| compound | symmetry | system | functional | remark | result |
|---|---|---|---|---|---|
| monoclinic yttrium nitrate | P2$_{1}$/c | electrons as charge carriers | r2SCAN with spin–orbit coupling | - | S (300 K, doping 1e+18 cm⁻³) -632 μV/K; S (300 K, doping 1e+19 cm⁻³) -434 μV/K; S (300 K, doping 1e+20 cm⁻³) -237 μV/K; S (300 K, doping 1e+21 cm⁻³) -60 μV/K |
| delafossite AgInO2 | R-3m | electrons | HSE06 with spin–orbit coupling | - | S (300 K, doping 1e+18 cm⁻³) -352 μV/K; S (300 K, doping 1e+19 cm⁻³) -167 μV/K; S (300 K, doping 1e+20 cm⁻³) -47 μV/K |
| smirnite (Bi$_{2}$O$_{2}$(TeO$_{3}$)) | - | electrons as charge carriers | HSE06 with spin–orbit coupling | - | S (300 K, doping 1e+18 cm⁻³) -490 μV/K; S (300 K, doping 1e+19 cm⁻³) -294 μV/K; S (300 K, doping 1e+20 cm⁻³) -118 μV/K; S (300 K, doping 1e+21 cm⁻³) -5 μV/K |
| orthorhombic Sr$_{2}$HfS$_{4}$ | Pbam | electrons as charge carriers | r2SCAN with spin–orbit coupling | - | S (300 K, doping 1e+18 cm⁻³) -492 μV/K; S (300 K, doping 1e+19 cm⁻³) -297 μV/K; S (300 K, doping 1e+20 cm⁻³) -131 μV/K; S (300 K, doping 1e+21 cm⁻³) -46 μV/K |
| monoclinic ordered Mg$_{0.5}$Zn$_{0.5}$GeO$_{3}$ | C2/c | hole-type charge carriers | r2SCAN with spin–orbit coupling | - | S (300 K, doping 1e+18 cm⁻³) 766 μV/K; S (300 K, doping 1e+19 cm⁻³) 568 μV/K; S (300 K, doping 1e+20 cm⁻³) 371 μV/K; S (300 K, doping 1e+21 cm⁻³) 184 μV/K |
| monoclinic Ca$_{5}$SnS$_{6}$ | C2/m | hole-type charge carriers | r2SCAN with spin–orbit coupling | - | S (300 K, doping 1e+18 cm⁻³) 693 μV/K; S (300 K, doping 1e+19 cm⁻³) 494 μV/K; S (300 K, doping 1e+20 cm⁻³) 298 μV/K; S (300 K, doping 1e+21 cm⁻³) 114 μV/K |
| tetragonal Nb$_{2}$Ir$_{2}$InSb | I$\bar{4}$2d | hole-type charge carriers | HSE06 with spin–orbit coupling | - | S (300 K, doping 1e+18 cm⁻³) 456 μV/K; S (300 K, doping 1e+19 cm⁻³) 262 μV/K; S (300 K, doping 1e+20 cm⁻³) 99 μV/K; S (300 K, doping 1e+21 cm⁻³) 54 μV/K |
| trigonal Sr$_{4}$V$_{2}$O$_{9}$ | P$\bar{3}$c1 | electrons as charge carriers | r2SCAN with spin–orbit coupling | The electrons are so heavy that they may hop rather than move in bands, which the calculation assumes | S (300 K, doping 1e+18 cm⁻³) -775 μV/K; S (300 K, doping 1e+19 cm⁻³) -576 μV/K; S (300 K, doping 1e+20 cm⁻³) -378 μV/K; S (300 K, doping 1e+21 cm⁻³) -177 μV/K |
| orthorhombic BaYCuSeS$_{2}$ | Cmcm | electrons as charge carriers | HSE06 with spin–orbit coupling | - | S (300 K, doping 1e+18 cm⁻³) -437 μV/K; S (300 K, doping 1e+19 cm⁻³) -244 μV/K; S (300 K, doping 1e+20 cm⁻³) -86 μV/K |
| tetragonal Si$_{2}$BAs | I$\bar{4}$2d | electrons as charge carriers | HSE06 with spin–orbit coupling | - | S (300 K, doping 1e+18 cm⁻³) -448 μV/K; S (300 K, doping 1e+19 cm⁻³) -257 μV/K; S (300 K, doping 1e+20 cm⁻³) -102 μV/K; S (300 K, doping 1e+21 cm⁻³) -21 μV/K |
| orthorhombic thallium fluoride | Pbcm | hole-type charge carriers | HSE06 with spin–orbit coupling | - | S (300 K, doping 1e+18 cm⁻³) 699 μV/K; S (300 K, doping 1e+19 cm⁻³) 501 μV/K; S (300 K, doping 1e+20 cm⁻³) 309 μV/K; S (300 K, doping 1e+21 cm⁻³) 154 μV/K |
| orthorhombic CsHSi$_{2}$O$_{5}$ | Pnma | hole-type charge carriers | HSE06 with spin–orbit coupling | The holes are so heavy that they may hop rather than move in bands, which the calculation assumes | S (300 K, doping 1e+18 cm⁻³) 743 μV/K; S (300 K, doping 1e+19 cm⁻³) 545 μV/K; S (300 K, doping 1e+20 cm⁻³) 346 μV/K; S (300 K, doping 1e+21 cm⁻³) 146 μV/K |
| tetragonal CuIn$_{3}$P$_{2}$S$_{2}$ | P$\bar{4}$m2 | electrons as charge carriers | r2SCAN with spin–orbit coupling | The undoped crystal's own electrons and holes change the coefficient by 10 μV/K or more up to 10¹⁸ per cm³ at 600 K and up to 10¹⁹ at 900 K, and the second set's often at heavier doping and lower temperature too. Those values hang on the gap, and on giving electrons and holes the same relaxation time. r2SCAN usually makes a gap too narrow. HSE06 gives these bands a gap of 1.02 eV | S (300 K, doping 1e+18 cm⁻³) -177 μV/K; S (300 K, doping 1e+19 cm⁻³) -62 μV/K |
| Ru2NbAl | Fm-3m | electrons | HSE06 with spin–orbit coupling | - | S (300 K, doping 1e+18 cm⁻³) -344 μV/K; S (300 K, doping 1e+19 cm⁻³) -184 μV/K; S (300 K, doping 1e+20 cm⁻³) -64 μV/K |
| rhombohedral CdAl$_{4}$As$_{4}$Se | R3m | electrons as charge carriers | HSE06 with spin–orbit coupling | - | S (300 K, doping 1e+18 cm⁻³) -471 μV/K; S (300 K, doping 1e+19 cm⁻³) -277 μV/K; S (300 K, doping 1e+20 cm⁻³) -110 μV/K; S (300 K, doping 1e+21 cm⁻³) -24 μV/K |
| InSiTe3 | P-31m | electrons | r2SCAN with spin–orbit coupling | The undoped crystal's own electrons and holes change the coefficient by 10 μV/K or more up to 10¹⁸ per cm³ at 600 K and up to 10¹⁹ at 900 K, and the second set's often at heavier doping and lower temperature too. Those values hang on the gap, and on giving electrons and holes the same relaxation time. r2SCAN usually makes a gap too narrow. HSE06 gives these bands a gap of 0.81 eV | S (300 K, doping 1e+18 cm⁻³) -477 μV/K; S (300 K, doping 1e+19 cm⁻³) -281 μV/K; S (300 K, doping 1e+20 cm⁻³) -109 μV/K; S (300 K, doping 1e+21 cm⁻³) -31 μV/K |
| LaYO3 | Imma | electrons | r2SCAN with spin–orbit coupling | - | S (300 K, doping 1e+18 cm⁻³) -507 μV/K; S (300 K, doping 1e+19 cm⁻³) -312 μV/K; S (300 K, doping 1e+20 cm⁻³) -138 μV/K; S (300 K, doping 1e+21 cm⁻³) -43 μV/K |
| yavapaiite-type BaZr(PO$_{4}$)$_{2}$ | - | hole-type charge carriers | HSE06 with spin–orbit coupling | - | S (300 K, doping 1e+18 cm⁻³) 721 μV/K; S (300 K, doping 1e+19 cm⁻³) 522 μV/K; S (300 K, doping 1e+20 cm⁻³) 324 μV/K; S (300 K, doping 1e+21 cm⁻³) 130 μV/K |
| Cu2HgSnSe4 | Pmn21 | holes | r2SCAN with spin–orbit coupling | The undoped crystal's own electrons and holes change the coefficient by 10 μV/K or more up to 10¹⁹ per cm³ at 300 K, up to 10²⁰ at 600 K and up to 10²⁰ at 900 K, and the second set's often at heavier doping and lower temperature too. Those values, of which some even have their sign reversed, hang on the gap, and on giving electrons and holes the same relaxation time. r2SCAN can close a real gap | S (300 K, doping 1e+18 cm⁻³) -68 μV/K; S (300 K, doping 1e+19 cm⁻³) 39 μV/K; S (300 K, doping 1e+20 cm⁻³) 155 μV/K; S (300 K, doping 1e+21 cm⁻³) 63 μV/K |
| CdAsP | I212121 | electrons | r2SCAN with spin–orbit coupling | The undoped crystal's own electrons and holes change the coefficient by 10 μV/K or more up to 10¹⁸ per cm³ at 900 K, and the second set's often at heavier doping and lower temperature too. Those values hang on the gap, and on giving electrons and holes the same relaxation time. r2SCAN usually makes a gap too narrow. HSE06 gives these bands a gap of 1.16 eV | S (300 K, doping 1e+18 cm⁻³) -376 μV/K; S (300 K, doping 1e+19 cm⁻³) -190 μV/K; S (300 K, doping 1e+20 cm⁻³) -71 μV/K |
| tetragonal LaScO$_{2}$S | P4mm | electrons as charge carriers | r2SCAN with spin–orbit coupling | - | S (300 K, doping 1e+18 cm⁻³) -548 μV/K; S (300 K, doping 1e+19 cm⁻³) -351 μV/K; S (300 K, doping 1e+20 cm⁻³) -168 μV/K; S (300 K, doping 1e+21 cm⁻³) -72 μV/K |
| rhombohedral CsDyS$_{2}$ | R$\bar{3}$m | hole-type charge carriers | HSE06 | - | S (300 K, doping 1e+18 cm⁻³) 570 μV/K; S (300 K, doping 1e+19 cm⁻³) 373 μV/K; S (300 K, doping 1e+20 cm⁻³) 187 μV/K; S (300 K, doping 1e+21 cm⁻³) 64 μV/K |
| rhombohedral CsMgH$_{3}$ | R$\bar{3}$m | electrons as charge carriers | HSE06 with spin–orbit coupling | - | S (300 K, doping 1e+18 cm⁻³) -369 μV/K; S (300 K, doping 1e+19 cm⁻³) -182 μV/K; S (300 K, doping 1e+20 cm⁻³) -53 μV/K |
| hexagonal cadmium hydroxychloride | P6$_{3}$mc | hole-type charge carriers | HSE06 with spin–orbit coupling | - | S (300 K, doping 1e+18 cm⁻³) 781 μV/K; S (300 K, doping 1e+19 cm⁻³) 583 μV/K; S (300 K, doping 1e+20 cm⁻³) 385 μV/K; S (300 K, doping 1e+21 cm⁻³) 190 μV/K |
| 3R-Lu$_{2}$CCl$_{2}$ | - | electrons as charge carriers | HSE06 with spin–orbit coupling | - | S (300 K, doping 1e+18 cm⁻³) -603 μV/K; S (300 K, doping 1e+19 cm⁻³) -404 μV/K; S (300 K, doping 1e+20 cm⁻³) -208 μV/K; S (300 K, doping 1e+21 cm⁻³) -43 μV/K |
| orthorhombic barium disilicide | Pnma | hole-type charge carriers | HSE06 with spin–orbit coupling | - | S (300 K, doping 1e+18 cm⁻³) 476 μV/K; S (300 K, doping 1e+19 cm⁻³) 281 μV/K; S (300 K, doping 1e+20 cm⁻³) 117 μV/K; S (300 K, doping 1e+21 cm⁻³) 48 μV/K |
| monoclinic K$_{2}$Se$_{2}$O$_{7}$ | C2/c | hole-type charge carriers | HSE06 with spin–orbit coupling | The holes are so heavy that they may hop rather than move in bands, which the calculation assumes | S (300 K, doping 1e+18 cm⁻³) 780 μV/K; S (300 K, doping 1e+19 cm⁻³) 582 μV/K; S (300 K, doping 1e+20 cm⁻³) 383 μV/K; S (300 K, doping 1e+21 cm⁻³) 187 μV/K |
| tetragonal ordered Mg$_{0.2}$Hg$_{0.8}$Se | I$\bar{4}$m2 | electrons as charge carriers | HSE06 with spin–orbit coupling | - | S (300 K, doping 1e+18 cm⁻³) -129 μV/K; S (300 K, doping 1e+19 cm⁻³) -44 μV/K |
| hexagonal CaCuAs | P6$_{3}$/mmc | hole-type charge carriers | HSE06 with spin–orbit coupling | - | S (300 K, doping 1e+18 cm⁻³) 283 μV/K; S (300 K, doping 1e+19 cm⁻³) 132 μV/K; S (300 K, doping 1e+20 cm⁻³) 56 μV/K |
| rhombohedral Zn$_{3}$BeS$_{4}$ | R3m | electrons as charge carriers | r2SCAN with spin–orbit coupling | - | S (300 K, doping 1e+18 cm⁻³) -307 μV/K; S (300 K, doping 1e+19 cm⁻³) -131 μV/K; S (300 K, doping 1e+20 cm⁻³) -60 μV/K |
| monoclinic YSbF$_{8}$ | P2$_{1}$/m | electrons as charge carriers | r2SCAN with spin–orbit coupling | - | S (300 K, doping 1e+18 cm⁻³) -484 μV/K; S (300 K, doping 1e+19 cm⁻³) -289 μV/K; S (300 K, doping 1e+20 cm⁻³) -117 μV/K; S (300 K, doping 1e+21 cm⁻³) -31 μV/K |
| CaP2 | P21/c | holes | HSE06 with spin–orbit coupling | - | S (300 K, doping 1e+18 cm⁻³) 468 μV/K; S (300 K, doping 1e+19 cm⁻³) 272 μV/K; S (300 K, doping 1e+20 cm⁻³) 104 μV/K; S (300 K, doping 1e+21 cm⁻³) 32 μV/K |